When InAl₄As₄Sb [R3m] is calculated with SCAN, the mean electron effective mass is 0.10 electron masses.
We ran DFT-PBEsol on Mo₂Mn₃Co [R3̄m] and found that its calculated band gap is 0.0 eV.
When Fr2Pu3S6 [C2/m] is calculated with DFT-HSE06, the calculated band gap is 0.0 eV.
We ran DFT-r2SCAN on HfWCr [Imma] (remark: The state that began with all its spins parallel has lost its moments, and lies 11 meV per spin above this order in r2SCAN, which is far less than parallel spins do in the model. So its spins don't follow the model, and none of these values can be relied on) and found that its Curie Weiss temperature is -296 K.
When MoRh₂Al₃ [P4/mmm] is calculated with PET-MAD-S 1.6 (machine-learned potential) (remark: without LO-TO splitting), the highest zone-center phonon frequency is 392 cm⁻¹.
When MnO3Cl [Cmc21] is calculated with r2SCAN+rVV10, the volume is 16 Å³ per atom.
We ran DFT-r2SCAN on α-AlF3 [R-3c] and found that its static dielectric constant is 5. In the lab, it shows a static permittivity of 6.
When TbCo₂In [Pmma] is calculated with DFT-r2SCAN, the field gradient Vzz (In) is 4.80 ×10²¹ V/m², the field gradient's asymmetry (In) is 0.18, the quadrupole coupling size (In) is 89.6 MHz and the highest NQR line (In) is 14.9 MHz.
We ran r2SCAN+rVV10 on HfP2O6Cl2 [P-3m1] and found that its formation energy is -2.5 eV per atom.
When HfNi₂Pt [P4/mmm] is calculated with DFT-r2SCAN, the elastic constant (C11) is 343 GPa, the elastic constant (C12) is 170 GPa, the elastic constant (C13) is 156 GPa, the elastic constant (C33) is 299 GPa, the elastic constant (C44) is 125 GPa and the elastic constant (C66) is 106 GPa.
When ReGaSi [P4/nmm] (temperature: 300, mass of: Ga, mass: 28.0) is calculated with Boltzmann equation in r2SCAN, with Ga's mass set to 28, the share of the lattice thermal conductivity that is tunnelling between modes at 300 K by the Boltzmann equation in r2SCAN, with one element's mass changed is 0.84 %, the share of the heat-carrying phonons' scattering that is by four-phonon collisions at 300 K by the Boltzmann equation in r2SCAN, with one element's mass changed is 2.4 %, the free path beyond which half of the heat is carried at 300 K by the Boltzmann equation in r2SCAN, with one element's mass changed is 47.3 nm, the lattice thermal conductivity along a at 300 K by the Boltzmann equation in r2SCAN, with one element's mass changed is 20.31 W/(m K), the lattice thermal conductivity along b at 300 K by the Boltzmann equation in r2SCAN, with one element's mass changed is 20.31 W/(m K) and the lattice thermal conductivity along c at 300 K by the Boltzmann equation in r2SCAN, with one element's mass changed is 11.79 W/(m K).
When Sc₄Sb₃Se [Cmmm] is calculated with DFT-r2SCAN (remark: metallic, and in good metals electrons carry most of the heat), the electronic thermal conductivity by Wiedemann Franz at 300 K is 33 W/(m K), the bulk over shear modulus is 1.61, the longitudinal sound speed is 5.00 km/s, the transverse sound speed is 2.91 km/s, the mean sound speed is 3.23 km/s, the Debye temperature is 333 K and the minimum lattice thermal conductivity is 0.72 W/(m K).